When NiCrV4 (space group P4/mmm) is calculated with HSE06, the unit cell volume (6 atoms) is 73.42 Å³.

We ran HSE06 on WTi2C3 (space group Cm) and found that its unit cell volume is 126.3 Å³, its number of formula units Z is 2 and its volume per atom is 10.52 Å³.

When GaAlIn8P6As4 (space group C2) is calculated with PBEsol, the unit cell volume is 1015 Å³, the number of formula units Z is 2 and the volume per atom is 25.37 Å³.

When In2BP3 (space group I-4m2) is calculated with AM05, the unit cell volume (12 atoms) is 242.2 Å³.